| crystal | space group | system | observed | functional | theoretical Eg [eV] |
|---|---|---|---|---|---|
| CoAsP | P21/c | - | - | HSE06 | 0.72 |
| cubic magnesium hexafluorozirconate | - | - | - | HSE06 | 9.15 |
| Na2Se2O7 | P-1 | start: r²SCAN | - | GW (G₀W₀@r2SCAN) | 6.80 |
| ordered Mg0.5Zn0.5Te | Pmn21 | - | - | HSE06 | 2.60 |
| KScGe2Br8 | P-1 | - | - | HSE06 | 3.60 |
| delafossite copper indium oxide | R-3m | - | - | HSE06 | 1.70 |
| KMnF4 | P21/c | (010) surface, 7.7 Å film | - | HSE06 | 4.48 |
| aluminium niobate | I-4m2 | initially of Imm2 symmetry | - | r2SCAN | 2.14 |
| cubic perovskite potassium tantalum oxide | - | - | band gap 3.4 eV | PBEsol | 2.08 |
| Fe5Ge | Cmmm | - | - | r2SCAN | 0.00 |
| In5P2Sb3 | Immm | +3.38% shear strain between [100] and [001] | - | HSE06 | 0.00 |
| Cu2NiCo | R3m | - | - | r2SCAN | 0.00 |
| PbTiO3 | P2/c | - | - | HSE06 | 3.90 |
| Be3CrMo2N6 | Cm | - | - | r2SCAN | 0.68 |
| NaSbOCl4 | C2/m | - | - | DD-r2SCANH+SOC | 3.64 |
| MgCdZn2Te2S2 | Cm | - | - | TASK | 2.59 |
| LiTiCl4 | P2/m | - | - | HSE06 | 2.93 |
| La2PdCuGe2 | P-6m2 | on the lattice of La2NiCuGe2 | - | HSE06 | 0.00 |
| Mg5ZnO6 | C2/m | - | - | evGW0 | 7.09 |
| NaInTe2 | I4/mcm | - | - | B3LYP | 1.78 |
| ZnS0.111Te0.889 | F-43m | random solid solution | - | HSE06 | 2.19 |
| Tl4La3YS8 | R-3m | - | - | r2SCAN+rVV10 | 1.99 |
| cubic perovskite NbBaO3 | - | - | - | PBEsol | 0.00 |
| RbLi2PbF5 | P4/mmm | - | - | HSE06 | 5.98 |
| ordered Mg0.5Cd0.5Zn2Rh4Si | I4/mmm | shear strain of +4.5% between the [001] and [100] directions | - | mTASK | 0.00 |
| AlCuSTe | Cc | +3% equibiaxial strain in (001), other strain components zero | - | GW (G₀W₀@r2SCAN) | 1.88 |
| Ti2LaSr3O8 | P1 | - | - | HSE06 | 1.33 |
| TlHg2UBr6 | Fm-3m | - | - | HSE06 | 1.64 |
| Cu2F5 | P-1 | - | - | HSE06 | 0.61 |
| TaZrB4 | Immm | - | - | HSE06 | 0.00 |
| In2GaAlO6 | P-6m2 | +2.4% biaxial strain in the (0001) plane, other dimensions held | - | PBE0 | 3.79 |
| Al31ScC16Se8S8 | P1 | - | - | r2SCANh | 2.35 |